Computed values

Formula & Symmetry & Method & Result \\
\hline
AgPb2IBr4 & C2/m & r²SCAN+rVV10 & hole mass (at 12° from [101]) 0.77 m_e; hole mass (along b) 1.4 m_e; hole mass (at 10° from [10−1]) 1.9 m_e \\
trigonal CsLiUCl₆ & P312 & r²SCAN+U & hole mass (in the ab plane) 36 m_e \\
tetragonal Cd₃GeO₅ & P4/nmm & r²SCAN & hole mass (in the ab plane) 1.4 m_e; hole mass (along c) 3.4 m_e \\
BaNiCo2Cl8 & P-3 & r²SCAN+U & hole mass (in the ab plane) 6.5 m_e; hole mass (along c) 5.2 m_e \\
Ba2CeMnS5 & Cmc21 & r²SCAN+rVV10 & hole mass (along c) 1.5 m_e; hole mass (along a) 4.1 m_e \\
monoclinic Na₂BaHfF₈ & P2/m & r²SCAN & hole mass (at 11° from c) 0.94 m_e; hole mass (at 11° from the normal to the bc plane) 14 m_e \\
triclinic C₁₄H₁₆O & P1̄ & r²SCAN+rVV10 & hole mass (at 6° from b) 4.5 m_e; hole mass (at 12° from the normal to the ab plane) 14 m_e \\
monoclinic NaGdGe₂O₆ & C2/c & r²SCAN & hole mass (at 15° from a) 8.2 m_e; hole mass (along b) 10 m_e; hole mass (at 15° from the normal to the ab plane) 26 m_e \\
orthorhombic Ba₂HfOS₃ & Immm & r²SCAN & hole mass (along a) 0.43 m_e; hole mass (along b) 1.2 m_e; hole mass (along c) 2.5 m_e \\
Na3YCr2S6 & C2/m & r²SCAN & hole mass (along a) 5.7 m_e; hole mass (along b) 6.0 m_e \\
BaLaAgTe2S & Cmcm & r²SCAN+rVV10 & hole mass (along a) 0.56 m_e; hole mass (along b) 0.73 m_e; hole mass (along c) 2.3 m_e \\
orthorhombic Rb₂VO₂F₃ & Pnma & r²SCAN & hole mass (along b) 2.3 m_e; hole mass (along a) 19 m_e \\
triclinic KTcCl₅ & P1̄ & r²SCAN+rVV10 & hole mass (at 2° from [110]) 2.8 m_e; hole mass (at 5° from [1−10]) 4.5 m_e \\
triclinic Ni₂Mn₃V(PO₄)₆ & P1 & r²SCAN+U & hole mass (at 2° from the normal to the ac plane) 5.0 m_e; hole mass (at 16° from c) 11 m_e; hole mass (at 16° from a) 16 m_e \\
triclinic C₂₀H₁₀N₄O₂ & P1̄ & r²SCAN+rVV10 & hole mass (at 12° from the normal to the ac plane) 1.8 m_e; hole mass (at 11° from a) 3.6 m_e \\
monoclinic Yb(IO₃)₃ & P2₁/c & r²SCAN & hole mass (at 17° from [10−1]) 7.5 m_e; hole mass (along b) 12 m_e; hole mass (at 19° from [101]) 17 m_e \\
monoclinic SrRh₂(SeO₃)₄ & P2/m & r²SCAN & hole mass (along b) 1.3 m_e; hole mass (along [101]) 14 m_e; hole mass (along [10−1]) 19 m_e \\
trigonal BiZnInF₆ & P312 & r²SCAN & hole mass (in the ab plane) 2.6 m_e; hole mass (along c) 1.6 m_e \\
monoclinic Cs₄B₂S₅ & Cm & r²SCAN+rVV10 & hole mass (along b) 1.8 m_e; hole mass (at 16° from the normal to the bc plane) 4.7 m_e; hole mass (at 16° from c) 6.3 m_e \\
LiAc4AgO8 & Cmmm & r²SCAN & hole mass (along a) 1.7 m_e; hole mass (along c) 1.8 m_e; hole mass (along b) 3.1 m_e \\
monoclinic Na₃Pm₂HoSe₆ & C2/m & r²SCAN+rVV10 & hole mass (along a) 0.83 m_e; hole mass (along b) 0.83 m_e; hole mass (normal to the ab plane) 1.4 m_e \\
monoclinic Cs₂Np₂O₇ & C2/m & r²SCAN & hole mass (along b) 7.1 m_e \\
monoclinic MgSe₂ & C2/m & r²SCAN+rVV10 & hole mass (along [10−1]) 0.11 m_e; hole mass (at 14° from [101]) 1.3 m_e; hole mass (along b) 1.6 m_e \\
orthorhombic DyTeI & Pmmn & r²SCAN+rVV10 & hole mass (along a) 0.26 m_e; hole mass (along b) 0.56 m_e; hole mass (along c) 39 m_e \\